Computed values

Formula; Symmetry; Case; Theory; Remark; Result
zinc-blende CdTe; -; interstitial hydrogen next to a sodium dopant on a cadmium site (Hᵢ–Na_Cd); DFT-r2SCAN; -; complex binding energy for Na_Cd¹⁻ + Hᵢ¹⁺ -> (Na_Cd-Hᵢ)⁰ (> 0 is attractive) 0.61 eV
HfO₂; Pca2₁; oxygen self-interstitial next to a zirconium dopant on a hafnium site (Oᵢ–Zr_Hf); DFT-r2SCAN; -; "complex binding energy for Zr_Hf⁰ + Oᵢ⁰ -> (Zr_Hf-Oᵢ)⁰ (> 0 is attractive) 0.02 eV; complex binding energy for Zr_Hf⁰ + Oᵢ²⁻ -> (Zr_Hf-Oᵢ)²⁻ (> 0 is attractive) 0.06 eV"
2H-MoS₂; -; tantalum dopant on a molybdenum site next to a selenium dopant on a sulfur site (Ta_Mo–Se_S); DFT-HSE06; -; "complex binding energy for p-type limit, EF = Ev (> 0 is attractive) -0.06 eV; complex binding energy for EF = Ev + Eg/2 (> 0 is attractive) -0.06 eV; complex binding energy for n-type limit, EF = Ec (> 0 is attractive) -0.06 eV; complex binding energy for neutral defects (> 0 is attractive) -0.06 eV"
2H-WS2; P63/mmc; Cl on S's site next to N on S's site; DFT-HSE06; -; "complex binding energy for p-type limit, EF = Ev (> 0 is attractive) 0.56 eV; complex binding energy for EF = Ev + Eg/2 (> 0 is attractive) 0.78 eV; complex binding energy for n-type limit, EF = Ec (> 0 is attractive) 0.38 eV; complex binding energy for neutral defects (> 0 is attractive) 1.67 eV"
3C-SiC; F-43m; silicon vacancy next to a boron dopant on a carbon site (V_Si–B_C); DFT-HSE06; "B_C–v_Si(0) can rearrange into a lower defect; v_Si can rearrange into a lower defect"; "complex binding energy for EF = Ev + Eg/2 (> 0 is attractive) 1.48 eV; complex binding energy for neutral defects (> 0 is attractive) 1.93 eV"
diamond (C); -; substitutional magnesium impurity next to a substitutional germanium impurity (Mg_C–Ge_C); DFT-r2SCAN; -; "complex binding energy for Ge_C⁰ + Mg_C¹⁺ -> (Ge_C-Mg_C)¹⁺ (> 0 is attractive) 1.91 eV; complex binding energy for Ge_C⁰ + Mg_C⁰ -> (Ge_C-Mg_C)⁰ (> 0 is attractive) 2.60 eV; complex binding energy for Ge_C⁰ + Mg_C¹⁻ -> (Ge_C-Mg_C)¹⁻ (> 0 is attractive) 0.39 eV; complex binding energy for Ge_C⁰ + Mg_C²⁻ -> (Ge_C-Mg_C)²⁻ (> 0 is attractive) -1.47 eV"
B3 AlAs; -; interstitial hydrogen next to a tellurium dopant on an arsenic site (Hᵢ–Te_As); DFT-r2SCAN; Te_As–H_i(+2) is lower with its parts further apart; complex binding energy for Te_As¹⁺ + Hᵢ¹⁺ -> (Te_As-Hᵢ)²⁺ (> 0 is attractive) -0.47 eV
m-ZrO₂; -; interstitial fluorine next to a hafnium dopant on a zirconium site (Fᵢ–Hf_Zr); PBE0; "Hf_Zr–F_i can rearrange into a lower defect; F_i can rearrange into a lower defect"; complex binding energy for Hf_Zr⁰ + Fᵢ¹⁻ -> (Hf_Zr-Fᵢ)¹⁻ (> 0 is attractive) 0.00 eV
wurtzite GaN; P63mc; vacancy of Ga next to interstitial H; DFT-HSE06; -; "complex binding energy for p-type limit, EF = Ev (> 0 is attractive) 1.90 eV; complex binding energy for EF = Ev + Eg/2 (> 0 is attractive) 3.67 eV; complex binding energy for n-type limit, EF = Ec (> 0 is attractive) 3.65 eV; complex binding energy for neutral defects (> 0 is attractive) 5.15 eV"
cubic Y2O3; Ia-3; Ca on Y's site next to Ge on Y's site; DFT-r2SCAN; -; "complex binding energy for Ca_Y¹⁻ + Ge_Y¹⁺ -> (Ca_Y-Ge_Y)⁰ (> 0 is attractive) 0.41 eV; complex binding energy for Ca_Y¹⁻ + Ge_Y¹⁻ -> (Ca_Y-Ge_Y)²⁻ (> 0 is attractive) -0.17 eV"
α-quartz SiO₂; -; interstitial sodium next to a magnesium dopant on a silicon site (Naᵢ–Mg_Si); DFT-HSE06; "the host may rearrange around Mg_Si–Na_i(+2); the host may rearrange around Mg_Si(+1); a lower state of Mg_Si(+1) may be missing"; complex binding energy for Mg_Si¹⁺ + Naᵢ¹⁺ -> (Mg_Si-Naᵢ)²⁺ (> 0 is attractive) 0.43 eV
sapphire (Al₂O₃); -; silicon dopant on an aluminum site next to a carbon dopant on an aluminum site (Si_Al–C_Al); PBE0; "C_Al–Si_Al(-4) can rearrange into a lower defect; C_Al–Si_Al(-4) has rearranged away from the named sites; the host may rearrange around C_Al–Si_Al(-4); C_Al–Si_Al(-4) may not be converged; the host may rearrange around C_Al(-3)"; complex binding energy for C_Al³⁻ + Si_Al¹⁻ -> (C_Al-Si_Al)⁴⁻ (> 0 is attractive) 2.95 eV
β-Ga2O3; C2/m; S on O's site next to Zn on Ga's site; DFT-r2SCAN; -; "complex binding energy for S_O²⁺ + Zn_Ga¹⁻ -> (S_O-Zn_Ga)¹⁺ (> 0 is attractive) 1.12 eV; complex binding energy for S_O⁰ + Zn_Ga¹⁻ -> (S_O-Zn_Ga)¹⁻ (> 0 is attractive) 0.30 eV"
ordered Hf₀.₅Zr₀.₅O₂; Pc; magnesium dopant on a hafnium site next to a lanthanum dopant on a hafnium site (Mg_Hf–La_Hf), an ordered alloy; PBE0; -; complex binding energy for La_Hf¹⁻ + Mg_Hf²⁻ -> (La_Hf-Mg_Hf)³⁻ (> 0 is attractive) -0.16 eV
wurtzite AlN; -; zinc dopant on an aluminum site next to a calcium dopant on an aluminum site (Zn_Al–Ca_Al); DFT-HSE06; -; "complex binding energy for p-type limit, EF = Ev (> 0 is attractive) 0.23 eV; complex binding energy for EF = Ev + Eg/2 (> 0 is attractive) -0.54 eV; complex binding energy for n-type limit, EF = Ec (> 0 is attractive) -0.54 eV; complex binding energy for neutral defects (> 0 is attractive) 0.41 eV"
zinc-blende GaP; F-43m; oxygen dopant on a phosphorus site next to a nitrogen dopant on a phosphorus site (O_P–N_P); DFT-HSE06; -; "complex binding energy for N_P⁰ + O_P¹⁺ -> (N_P-O_P)¹⁺ (> 0 is attractive) 0.18 eV; complex binding energy for N_P⁰ + O_P⁰ -> (N_P-O_P)⁰ (> 0 is attractive) 0.26 eV; complex binding energy for N_P⁰ + O_P¹⁻ -> (N_P-O_P)¹⁻ (> 0 is attractive) 0.35 eV"